Y2H2Br3Cl (space group P3m1) was studied in r2SCAN+rVV10, where its cell volume (Z = 1) equals 171.3 Å³.
Within r2SCAN, TiCu3AgAl (space group Amm2) is found to have a cell volume of 164.4 Å³, a number of atoms in the cell of 12 and a volume per atom of 13.70 Å³.
Within PBEsol, Ta3Mo3Si8 (space group Amm2) is found to have a cell volume of 399.2 Å³ and a number of formula units Z of 2.
Ag2CuMnO4 (space group C2) was studied in PBE, where its cell volume equals 410.2 Å³ and its number of atoms in the cell equals 32.
Al2AsSb (space group P3m1) was studied in PET-OMat-S (machine-learned potential), where its cell volume equals 107.2 Å³ and its number of formula units Z equals 1.
Within LDA, Y3Zn (space group P4/mmm) is found to have a cell volume (4 atoms) of 100.2 Å³.
Within BEEF-vdW, Pt2Ni5Al7 (space group P2/m) is found to have a cell volume of 181.5 Å³ and a number of atoms in the cell of 14.
Al3O4(OH) (space group Cc) was studied in r2SCAN, where its cell volume (Z = 4) equals 287.3 Å³.
CuAl2SbO6 (space group P1) was studied in r2SCAN+rVV10, where its cell volume (Z = 3) equals 303.3 Å³.
Within SevenNet-0 (machine-learned potential), MgAgO2 (space group Cmmm) is found to have a cell volume (Z = 4) of 199.7 Å³.
Pb2OsO5 (space group Immm) was studied in r2SCAN, where its cell volume equals 228.8 Å³ and its number of atoms in the cell equals 16.
double perovskite CaHe2ZrF6 was studied in PET-MAD-S 1.6 (machine-learned potential), where its cell volume (Z = 4) equals 634.1 Å³.
Within MACE-MPA-0+D3(BJ) (machine-learned potential), andalusite (Al2SiO5) is found to have a cell volume (32 atoms) of 347.8 Å³.
platinum manganese (space group Amm2) was studied in r2SCAN (remark: not the ground state), where its cell volume (12 atoms) equals 183.1 Å³.
dinickel boride (space group I4/mcm) was studied in PBEsol, where its cell volume equals 101.9 Å³ and its number of atoms in the cell equals 12.
Mg4CuAu (space group I422) was studied in r2SCAN, where its cell volume (Z = 2) equals 226.2 Å³.